DFT results

ZnTiMg14 [P-6m2] | DFT (r2SCAN) | mean atoms-in-molecules (AIM) charge on Mg 0.53 e | mean atoms-in-molecules (AIM) charge on Ti -4.71 e | mean atoms-in-molecules (AIM) charge on Zn -2.38 e
C8H20Cl4CuN2O4 [P21/c] | r²SCAN+rVV10 | mean atoms-in-molecules (AIM) charge on N -1.13 e | mean atoms-in-molecules (AIM) charge on H 0.24 e | mean atoms-in-molecules (AIM) charge on Cu 1.00 e | mean atoms-in-molecules (AIM) charge on C 0.49 e | mean atoms-in-molecules (AIM) charge on O -1.25 e | mean atoms-in-molecules (AIM) charge on Cl -0.65 e
InBi3Te4 [Pm] | r²SCAN+rVV10 | mean atoms-in-molecules (AIM) charge on Bi 0.45 e | mean atoms-in-molecules (AIM) charge on In 0.86 e | mean atoms-in-molecules (AIM) charge on Te -0.55 e
Ba3MoO6 [C2/m] | DFT (r2SCAN) | mean atoms-in-molecules (AIM) charge on Ba 1.58 e | mean atoms-in-molecules (AIM) charge on Mo 2.88 e | mean atoms-in-molecules (AIM) charge on O -1.27 e
CaFr2Br2Cl2 [I4/mmm] | r²SCAN+rVV10 | mean atoms-in-molecules (AIM) charge on Fr 0.86 e | mean atoms-in-molecules (AIM) charge on Ca 1.58 e | mean atoms-in-molecules (AIM) charge on Br -0.82 e | mean atoms-in-molecules (AIM) charge on Cl -0.83 e
PdCsI2Br6 [C2] | r²SCAN+rVV10 | mean atoms-in-molecules (AIM) charge on Cs 0.88 e | mean atoms-in-molecules (AIM) charge on Pd 0.65 e | mean atoms-in-molecules (AIM) charge on I 0.22 e | mean atoms-in-molecules (AIM) charge on Br -0.33 e
SnCl4·8H2O [C2/c] | r²SCAN+rVV10 | mean atoms-in-molecules (AIM) charge on Sn 2.32 e | mean atoms-in-molecules (AIM) charge on O -1.27 e | mean atoms-in-molecules (AIM) charge on H 0.64 e | mean atoms-in-molecules (AIM) charge on Cl -0.62 e
Sn4GaNi3La2 [P-4m2] | DFT (r2SCAN) | mean atoms-in-molecules (AIM) charge on La 1.49 e | mean atoms-in-molecules (AIM) charge on Ni -0.62 e | mean atoms-in-molecules (AIM) charge on Ga -0.20 e | mean atoms-in-molecules (AIM) charge on Sn -0.23 e